RuW₂Te₄ (ruthenium tungsten telluride) in P1, triclinic
functional: r2SCAN+rVV10
conduction-band effective mass: 1.40 m_e

Zr-Co-In-Ga compound Zr₄Co₂In₄Ga in P2/m, monoclinic
functional: DFT-r2SCAN
formation energy: -0.4 eV atom⁻¹

dicalcium cuprate in Immm, orthorhombic
functional: DFT-r2SCAN
E(VB) − E(VB−1) in the spin channel of the valence-band maximum: 1.05 eV

Rb₂TlZnCl₅ (rubidium thallium zinc chloride) in I4/mcm, tetragonal
functional: r2SCAN+rVV10
shortest Zn–Cl distance: 2.25 Å
shortest Rb–Cl distance: 3.18 Å
shortest Tl–Cl distance: 3.46 Å

BaPdTlPb in Cmc21
functional: DFT-r2SCAN
DOS(EF) (with SOC): 0.45 per eV per atom

amorphous Hf₃₃.₃₃O₆₆.₆₇, oxygen vacancy
functional: DFT-HSE06
remark: this method missed its lab check; a learned potential made the glass; only 6 of 12 sites gave a value
standard deviation over sites of the vertical charge transition level above the VBM, charge -1 to -2: 0.20 eV

Ba2PdO3 in Immm
functional: r2SCAN + spin-orbit coupling
remark: The undoped crystal's own electrons and holes change the coefficient by 10 μV/K or more up to 10¹⁸ per cm³ at 300 K, up to 10²⁰ at 600 K and up to 10²⁰ at 900 K, and the second set's often at heavier doping and lower temperature too. Those values, of which some even have their sign reversed, hang on the gap, and on giving electrons and holes the same relaxation time. r2SCAN usually makes a gap too narrow. HSE06 gives these bands a gap of 1.70 eV
intrinsic conductivity per unit relaxation time (σ/τ) at T = 300 K: 0.018 ×10¹⁸ per Ω m s
intrinsic conductivity per unit relaxation time (σ/τ) at T = 600 K: 0.82 ×10¹⁸ per Ω m s
intrinsic conductivity per unit relaxation time (σ/τ) at T = 900 K: 3.6 ×10¹⁸ per Ω m s

Mn₂CoPo₃ in P6₃/mmc, hexagonal
functional: DFT-r2SCAN
compression modulus: 58 GPa

Ca₄Sb₂Te in I4̄2d, tetragonal, holes
functional: r2SCAN + spin-orbit coupling
maximum PF/τ at 300 K: 3.6 ×10¹⁰ W/(m K² s)
maximum PF/τ at 600 K: 10 ×10¹⁰ W/(m K² s)
maximum PF/τ at 900 K: 17 ×10¹⁰ W/(m K² s)

Ba₄InO (barium indium oxide) in Cmcm, orthorhombic, (100) face, top layer Ba₄InO, then Ba₄InO
functional: r2SCAN+rVV10
average surface stress (fxx + fyy)/2 (positive in tension): 0.6 N/m

Y₄Zr₃O₁₂ (yttrium zirconium oxide) in P1̄, triclinic, yttrium interstitial
functional: r2SCAN with HSE06 band edges
remark: further charges may be stable
triple donor level (3+/2+) above Ev: 4.21 eV
triple donor level (3+/2+) below Ec: 1.62 eV

KSnTa2O6 in Fm-3m
functional: DFT-PBEsol
volume: 13 A^3/atom